Simulation summary

formula & space group & system & method & remark & result & experiment \\
\hline
Fe2MnAl & I4/mmm & (110) surface & DFT-r2SCAN & - & γ$_{surf}$ 2.1 J/m² & - \\
Magnéli phase V$_{5}$O$_{9}$ & P$\bar{1}$ & - & r2SCAN+U & - & G 92 GPa & - \\
Mg$_{2}$SrN$_{2}$ & P$\bar{3}$m1 & at 600 K & DFT-r2SCAN & - & lattice thermal conductivity along the a axis 5.7 W/m·K; κ$_{ph}$ ∥ b 5.7 W/m·K; phonon thermal conductivity parallel to c 3.7 W/m·K & - \\
Co$_{2}$ZnBaF$_{8}$ & P$\bar{1}$ & - & r2SCAN+U & - & Ba 5p orbital occupancy per atom 5.9; centre of gravity of the occupied Ba 5p states with respect to the top of the valence band -10.38 eV; Zn 3d orbital occupancy per atom 10; centre of gravity of the occupied Zn 3d states with respect to the top of the valence band -4.00 eV; Co 3d orbital occupancy per atom 7.1; centre of gravity of the occupied Co 3d states with respect to the top of the valence band -2.21 eV & - \\
CrGeMoO$_{6}$ & P4$_{2}$nm & - & r2SCAN+U & - & V$_{zz}$(Cr) -1.81 ×10²¹ V/m²; EFG asymmetry parameter η at the Cr site 0.61; magnitude of the Cr quadrupole coupling constant 6.56 MHz; highest NQR transition frequency for Cr 3.48 MHz; V$_{zz}$(Ge) 2.45 ×10²¹ V/m²; EFG asymmetry parameter η at the Ge site 0.32 & - \\
Cu2ZnSnS4 & I-42m & Ni on Sn's site & r2SCAN with HSE06 band edges & - & number of unpaired electrons (q = -1) 3 & - \\
CoCu5Pd3 & Imm2 & at 5 GPa & PBEsol+DMFT & - & largest long-lived d-shell local moment in the paramagnetic state 1.733 μB; largest instantaneous d-electron local moment 1.888 μB & - \\
Zn$_{15}$Ni$_{2}$Ca$_{2}$ & R$\bar{3}$m & - & DFT-r2SCAN & - & 400–700 nm absorption cross section per volume of a sphere in water in the small-particle limit 15 μm²/μm³; 700–1350 nm absorption cross section per volume of a sphere in water in the small-particle limit 3.4 μm²/μm³ & - \\
ScGeBiTe$_{4}$ & R3m & nanosheet, 1 layer & MGGAC & doubtful & surface ionization potential 6.4 eV & - \\
SnFeMn$_{2}$ & Imm2 & - & DFT-r2SCAN & - & DOS(E$_{F}$) (with SOC) 0.49 per eV per atom & - \\
Fe$_{3}$BO$_{3}$F$_{3}$ & P6$_{3}$/m & - & r2SCAN+U shifted to the HSE06 gap & - & static refractive index n(0) 1.68; optical permittivity ε$_{opt}$ 2.81; optical constant n at 589 nm 1.70; long-wavelength birefringence 0.040; birefringence at 589 nm 0.043; reciprocal dispersive power 45 & - \\
InAsSe3 & C2/m & electrons & HSE06 with spin–orbit coupling & - & peak relaxation-time-normalized power factor at room temperature 6.6 ×10¹⁰ W/(m K² s); peak relaxation-time-normalized power factor at 600 K 18 ×10¹⁰ W/(m K² s); peak relaxation-time-normalized power factor at 900 K 30 ×10¹⁰ W/(m K² s) & - \\
Hf3SnO8 & P2 & Pm on Hf's site, site 1c at 0.5 0.5 0 & r2SCAN with HSE06 band edges & 4f levels left out & (-/0) thermodynamic transition level above the valence band edge 1.03 eV; (-/0) thermodynamic transition level below the conduction band edge 4.48 eV & - \\
HI (hydrogen iodide) & C2/c & - & r2SCAN+rVV10 & - & theoretical smallest direct gap 3.51 eV; theoretical SOC-corrected band gap 3.31 eV & - \\
Ir$_{2}$ScY & P4/mmm & (100) surface, terminated by 2 Ir over YSc & DFT-r2SCAN & - & work function φ 4.4 eV & - \\
Sn3Ge2SiN8 & Cm & neutral Ge-on-Sn antisite (4-fold site), 28-atom cell, from the pure elements & PET-OMAD-S (machine-learned potential) & - & E$_{f}$ -0.3 eV & - \\
Cr & Im-3m & - & DFT-r2SCAN & - & maximum local spin magnetic moment μ$_{spin}$ within a sphere 2.51 μB & ordered moment 0.59 μB (bcc, for Cr, antiferromagnetic state) \\
hexagonal gallium(III) sulfide & - & vacant Ga site, site 6a at 0.01 0.33 0 & r2SCAN with HSE06 band edges & further charges may be stable & (3-/2-) thermodynamic transition level above the valence band edge 2.06 eV; (3-/2-) thermodynamic transition level below the conduction band edge 0.87 eV & - \\
VSrF$_{6}$ & P$\bar{1}$ & - & r2SCAN+U & - & elastic constant C$_{44}$ 31.1 GPa; elastic constant C$_{55}$ 32.4 GPa; elastic constant C$_{66}$ 24.8 GPa; elastic constant C$_{14}$ 4.2 GPa; elastic constant C$_{15}$ -2.4 GPa; elastic constant C$_{16}$ -1.5 GPa & - \\
calcium carbonate-IIIb & P$\bar{1}$ & - & DFT-PBEsol & - & E$_{f}$ -2.3 eV/atom & CaCO3 (phase not stated): formation enthalpy -2.5022 eV/atom (298 K, polymorph not named, listed separately from calcite) \\
LiAuF6 & R-3 & electrons & HSE06 with spin–orbit coupling & The electrons are so heavy that they may hop rather than move in bands, which the calculation assumes & Seebeck coefficient S at room temperature and doping concentration 1e+18 cm⁻³ -850 uV/K; Seebeck coefficient S at room temperature and doping concentration 1e+19 cm⁻³ -651 uV/K; Seebeck coefficient S at room temperature and doping concentration 1e+20 cm⁻³ -453 uV/K; Seebeck coefficient S at room temperature and doping concentration 1e+21 cm⁻³ -253 uV/K & - \\
HfGeTe$_{4}$ & Cmc2$_{1}$ & negative charge carriers (e⁻) & r2SCAN with spin–orbit coupling & The undoped crystal's own electrons and holes change the coefficient by 10 μV/K or more up to 10¹⁸ per cm³ at 600 K and up to 10¹⁹ at 900 K, and the second set's often at heavier doping and lower temperature too. Those values hang on the gap, and on giving electrons and holes the same relaxation time. r2SCAN usually makes a gap too narrow. HSE06 gives these bands a gap of 0.64 eV & Seebeck coefficient S at room temperature and doping concentration 1e+18 cm⁻³ -468 uV/K; Seebeck coefficient S at room temperature and doping concentration 1e+19 cm⁻³ -278 uV/K; Seebeck coefficient S at room temperature and doping concentration 1e+20 cm⁻³ -127 uV/K; Seebeck coefficient S at room temperature and doping concentration 1e+21 cm⁻³ -33 uV/K & - \\
AlAuBa & P4/nmm & - & DFT-r2SCAN & - & V$_{zz}$(Ba) 4.19 ×10²¹ V/m²; EFG asymmetry parameter η at the Ba site 0.00; magnitude of the Ba quadrupole coupling constant 23.9 MHz; highest NQR transition frequency for Ba 11.9 MHz; V$_{zz}$(Al) -0.68 ×10²¹ V/m²; EFG asymmetry parameter η at the Al site 0.00 & - \\
Al$_{3}$FeSc$_{2}$ & P6$_{3}$/mmc & - & DFT-r2SCAN & - & V$_{zz}$(Al) -1.63 ×10²¹ V/m²; EFG asymmetry parameter η at the Al site 0.04; magnitude of the Al quadrupole coupling constant 5.79 MHz; highest NQR transition frequency for Al 1.74 MHz & - \\
ZrYLa$_{2}$P$_{4}$ & P2/m & - & DFT-r2SCAN & - & maximum ρλ over the transport axes 27.3 ×10⁻¹⁶ Ω m² & - \\
C$_{12}$H$_{11}$Cl$_{2}$MnN$_{5}$O & Cc & - & DFT-HSE06 & - & theoretical smallest direct gap 2.67 eV & - \\
KTlTeSe4 & Cm & +0.8% biaxial strain in the (001) plane & DFT-r2SCAN & doubtful & direction-averaged optical dielectric constant 9.460; static refractive index n(0) averaged over directions 3.076 & - \\
HfO$_{2}$ glass & - & Pt at the Hf position, mean over sites & DFT-HSE06 & this method failed its lab check; a learned potential made the glass & (0/+) thermodynamic transition level above the valence band edge 1.00 eV; (0/+) thermodynamic transition level below the conduction band edge 4.61 eV; (-/0) thermodynamic transition level above the valence band edge 2.74 eV; (-/0) thermodynamic transition level below the conduction band edge 2.88 eV; (2-/-) thermodynamic transition level above the valence band edge 2.17 eV; (2-/-) thermodynamic transition level below the conduction band edge 3.45 eV & - \\
PtMo$_{4}$Nb$_{5}$ & P4/mmm & - & DFT-r2SCAN & - & interband imaginary permittivity ε″ at 3 eV 20; interband imaginary permittivity ε″ at 5 eV 18 & - \\
Rb2U3Se8 & C2/m & - & r2SCAN+rVV10 & - & volume per atom 36 A^3/atom & - \\
RbZrCl5 & C2/c & - & r2SCAN+rVV10 & - & Rb 4p orbital occupancy per atom 6.0; centre of gravity of the occupied Rb 4p states with respect to the top of the valence band -8.56 eV; Zr 4d orbital occupancy per atom 2.4; Cl 3p orbital occupancy per atom 5.4; centre of gravity of the occupied Cl 3p states with respect to the top of the valence band -1.48 eV & - \\
CeRbP$_{2}$S$_{6}$ & P2$_{1}$/c & - & r2SCAN+rVV10 & - & S 3p orbital occupancy per atom 4.6; centre of gravity of the occupied S 3p states with respect to the top of the valence band -3.06 eV & - \\